{"compound": "Sr₃Ca₃CoCu₂Al₃", "space_group": "Cm", "method": "hybrid DFT (HSE06)", "volume of the conventional unit cell [Å³]": 752.5, "number of atoms in the cell": 24, "volume per atom [Å³]": 31.35}